Calculated properties

copper niobium sulfide Cu3NbS4 (P-43m), lattice parameters set to Cu3VS4 values by GGA-PBEsol => electron band mass 1.18 m0
magnesium manganese indium oxide MgMnInO4 (P4122) by r2SCAN+U => electron band mass 1.70 m0
Ag2AsBiCs4 (Amm2) by vdW-DF-cx => electron band mass 0.22 m0
Hg2Rb2SeTe2 (C2/m) by r2SCAN+rVV10 => electron band mass 0.29 m0
Cs3F3O3Te (R3) by r²SCAN => electron band mass 0.66 m0
Ac5As2ClO10 (C2/m) by r²SCAN => electron band mass 0.81 m0
barium scandium selenide BaScSe3 (C2/m) by r2SCAN+rVV10 => electron band mass 0.80 m0
barium yttrium iron oxide BaYFe2O5 (P4/mmm) by r2SCAN+U => electron band mass 7.60 m0
rubidium scandium oxide RbScO2 (P4/nmm) by GGA-PBEsol (remark: doubtful) => electron band mass 1.02 m0
lead zinc sulfide PbZn5S6 (P3m1) by GGA-PBEsol => electron band mass 0.85 m0
ordered Ba0.25Sr0.75O (Pm-3m) by GGA-PBEsol => electron band mass 0.50 m0
Cu2GaAlTe4 (I-42m) by TASK => electron band mass 0.23 m0
CdCl2Fe2I6 (P-3) by r2SCAN+U+rVV10 => electron band mass 5.00 m0
aluminum vanadium oxide AlVO4 (Cmcm) by r²SCAN (remark: doubtful) => electron band mass 2.40 m0
Li4CeNp3S8 (R-3m) by r²SCAN => electron band mass 0.43 m0
Cu2CdIn2Se3S2 (Cm) by r²SCAN (remark: doubtful: the gap is so narrow that the bands may be inverted) => electron band mass 0.07 m0
potassium strontium iodide K2Sr3I8 (C2/m) by r2SCAN+rVV10 => electron band mass 0.59 m0
CClN (I4mm) by vdW-DF3-opt1 => electron band mass 1.21 m0
rubidium beryllium sulfide Rb2Be3S4 (Ibam) by r²SCAN => electron band mass 0.49 m0
AmO9S2 (P-1) by r²SCAN => electron band mass 7.90 m0
barium neptunium oxide Ba2NpO5 (C2/c) by r²SCAN => electron band mass 4.30 m0
calcium bismuth fluoride Ca2BiF (P21/c) by r2SCAN+rVV10 => electron band mass 0.49 m0
francium lithium cadmium telluride FrLiCdTe2 (I-4m2) by r2SCAN+rVV10 => electron band mass 0.19 m0
CdNa2Se4Si (I-42m) by GGA-PBEsol => electron band mass 0.19 m0